Computed values

## PbGa4 [P4/nbm, no. 125]
MACE-MPA-0 (machine-learned potential) results
cell volume: 228.0 Å³
number of atoms in the cell: 10

## MgNiTi2O6 [R3, no. 146]
rigid-ion Morse (force field) results
unit-cell volume (hexagonal axes): 314.4 Å³
number of formula units Z: 3

## InGaZnO4 [R3m]
DFT (LDA) results
volume of the unit cell (hexagonal axes): 237.2 Å³
number of atoms in the cell: 21

## Rb3Ce2PaTe6 [C2/m, no. 12]
r2SCAN+rVV10 results
volume of the unit cell: 945.1 Å³
number of formula units Z: 2

## In2BiO2 [Fmmm, no. 69]
DFT (LDA) results
unit cell volume: 367.4 Å³
number of atoms in the cell: 20

## VNb2TaO8 [P2/m, no. 10]
MACE-MPA-0 (machine-learned potential) results
unit-cell volume: 145.8 Å³
number of formula units Z: 1

## Nb4AlC2 [P6_3/mmc, no. 194]
DFT-r2SCAN results
volume of the unit cell (14 atoms): 201.0 Å³

## h-boron nitride [P6_3/mmc, no. 194]
DFT (LDA) results
volume of the conventional unit cell (Z = 2): 35.13 Å³

## Ga8As7P [F-43m, no. 216]
DFT-HSE06 results
unit cell volume: 1446 Å³
number of formula units Z: 4

## MgTbPb [F-43m]
MACE-MPA-0 (machine-learned potential) results
unit cell volume (Z = 4): 346.6 Å³

## Ba2SrCa3Mg6 [C2/m, no. 12]
DFT-HSE06 results
cell volume V: 864.0 Å³
number of formula units Z: 2
volume per atom: 36.00 Å³

## Y2Co5Ni5 [Pmmm, no. 47]
DFT-r2SCAN results
unit cell volume: 163.3 Å³
number of formula units Z: 1

## Sn2SeS3 [R-3m]
DFT-HSE06 results
unit cell volume (hexagonal axes): 880.8 Å³
number of formula units Z: 6

## cubic perovskite lanthanum iron oxide
DFT-r2SCAN results
unit cell volume: 58.98 Å³
number of atoms in the cell: 5
volume per atom: 11.80 Å³

## MnAl3O6 [P1]
r2SCAN+U results
unit-cell volume: 89.40 Å³
number of atoms in the cell: 10

## GeSi5C6 [P31m, no. 157]
DFT-PBE results
unit cell volume: 129.2 Å³
number of atoms in the cell: 12

## AgCuCl6 [P312, no. 149]
DFT-r2SCAN results
cell volume V (8 atoms): 170.1 Å³

## TiV2Mo9 [Immm, no. 71]
PET-MAD-S 1.6 (machine-learned potential) results
unit cell volume (Z = 2): 366.1 Å³

## ScNb2O6 [P2_1, no. 4]
DFT-PBEsol results
conventional cell volume: 211.7 Å³
number of formula units Z: 2

## BaMnZnF6 [P312]
MACE-MPA-0 (machine-learned potential) results
cell volume: 152.9 Å³
number of atoms in the cell: 9

## Ba2LaSbO6 [Fm-3m, no. 225]
GAM results
volume of the unit cell (Z = 4): 668.4 Å³

## CaZn2O3 [P31m, no. 157]
SOGGA results
unit cell volume: 160.9 Å³
number of formula units Z: 2
volume per atom: 13.41 Å³

## GaB3N3P [Pmm2, no. 25]
GFN1-xTB (tight binding) results
conventional cell volume: 95.95 Å³
number of formula units Z: 1
volume per atom: 11.99 Å³

## Na2RuOsO6 [P2_1/c, no. 14]
DFT-r2SCAN results
unit cell volume: 214.0 Å³
number of atoms in the cell: 20
volume per atom: 10.70 Å³

## orthorhombic silicon(IV) sulfide
PBE+D3 results
cell volume: 294.5 Å³
number of formula units Z: 4

## Zr2RhNi6 [C2/m, no. 12]
DFT-r2SCAN results
volume of the unit cell (18 atoms): 237.2 Å³

## ScHf2VMo2C6 [R-3m]
DFT-r2SCAN results
unit cell volume (hexagonal axes): 395.6 Å³
number of formula units Z: 3

## Mg4ZnCd3In4 [P-43m, no. 215]
DFT-r2SCAN results
volume of the conventional unit cell (12 atoms): 289.3 Å³

## VCo2NiSi5 [P3m1, no. 156]
r2SCAN+rVV10 results
cell volume (Z = 1): 114.9 Å³

## K2O6IBr [Cm, no. 8]
MACE-MPA-0 (machine-learned potential) results
unit cell volume: 387.6 Å³
number of formula units Z: 2

## face-centered cubic titanium
DFT (LDA) results
volume of the unit cell: 64.67 Å³
number of atoms in the cell: 4

## Ni2AuSn [Fm-3m, no. 225]
DFT-r2SCAN results
cell volume V (Z = 4): 231.3 Å³